First-principles data

| compound | symmetry | method | result |
|---|---|---|---|
| rhombohedral LiAsO$_{3}$ (lithium metaarsenate) | R$\bar{3}$c | SevenNet-0 (machine-learned potential) | conventional cell volume (hexagonal axes) 351.2 Å³; number of formula units Z 6 |
| orthorhombic TcLiNaO$_{4}$ | Imma | DFT (r2SCAN) | volume of the unit cell 334.0 Å³; number of formula units Z 4 |